DFT results

Task: estimate the r2SCAN result for orthorhombic Cs2GeTe4 in Pnma.
Answer: unit cell volume (Z = 4) 1164 Å³

Q: What does revPBE give for tetragonal C2Pd3Ru3Sc2 in P-4m2?
A: The unit cell volume (10 atoms) is 142.5 Å³.

Q: What does PBEsol+U+D3(BJ)-ATM give for monoclinic GaInSe2Te2Zn in C2?
A: The unit cell volume is 377.4 Å³ and the number of atoms in the cell is 14.

Q: What does SevenNet-0 (machine-learned potential) give for orthorhombic Bi2O6PbRu in Pmm2 (remark: doubtful: it relaxed to a cell whose proportions differ from the given one's by over 8%)?
A: The unit cell volume (10 atoms) is 165.7 Å³ and the volume per atom is 16.57 Å³.

Task: estimate the r2SCAN result for half-Heusler AlLiSi.
Answer: unit cell volume (Z = 4) 208.7 Å³ and volume per atom 17.39 Å³

Q: What does LDA give for hexagonal MoNi3 in P63/mmc?
A: The unit cell volume is 89.43 Å³ and the number of formula units Z is 2.

Task: estimate the r²SCAN+rVV10 result for La3Zn3As3N2 in Pmmn.
Answer: unit cell volume 448.8 Å³, number of atoms in the cell 22 and volume per atom 20.40 Å³

Q: What does r²SCAN+rVV10 give for Ag2TiNbS4 in P3?
A: The unit cell volume is 1338 Å³ and the number of atoms in the cell is 72.

Task: estimate the r²SCAN+U result for monoclinic Ca2Cl6Mn in C2/m.
Answer: unit cell volume 1262 Å³, number of atoms in the cell 36 and volume per atom 35.06 Å³

Task: estimate the r2SCAN result for cubic Cd6O8Sn in Fm-3m.
Answer: unit cell volume 822.6 Å³ and number of atoms in the cell 60

Q: What does SevenNet-0 (machine-learned potential) give for rhombohedral IO3Rb in R3m?
A: The unit cell volume (hexagonal axes) is 299.4 Å³ and the number of formula units Z is 3.

Task: estimate the r2SCAN result for Ca2FeIrO6 in P21/c.
Answer: unit cell volume (Z = 2) 226.6 Å³

Task: estimate the r2SCAN result for tetragonal barium zinc fluoride in I4/mcm.
Answer: unit cell volume (Z = 4) 395.3 Å³ and volume per atom 16.47 Å³

Task: estimate the r2SCAN result for monoclinic C5GeSi4Sn2 in Cm.
Answer: unit cell volume (Z = 2) 325.3 Å³ and volume per atom 13.56 Å³

Q: What does PBEsol give for PdTa2Ge2 in C2/m?
A: The unit cell volume is 323.0 Å³, the number of formula units Z is 4 and the volume per atom is 16.15 Å³.

Task: estimate the r²SCAN+rVV10 result for V2F7 in Imma.
Answer: unit cell volume 485.3 Å³ and number of formula units Z 4